First-principles data

r2SCAN+rVV10 predicts that beta-Bi₂Mo₂O₉ (remark: the highest polar mode's) has a TO phonon frequency at Γ of 919 1/cm.
When TlCl (Pm-3m) is measured, the zone-centre TO phonon is 63.7 cm⁻¹ (table mostly at 300 K). RPBE predicts that CsCl-type thallium chloride (remark: negative for an imaginary frequency, so the structure is unstable in this method) has a TO phonon frequency at Γ of -43.2 1/cm.